Crystal  Symmetry  Method  Reflectivity at 450 nm [%]  Reflectivity at 550 nm [%]  Reflectivity at 633 nm [%]  Reflectivity at 650 nm [%]
NiIr5S8  F-43m  DFT (r2SCAN)  45  35  33  32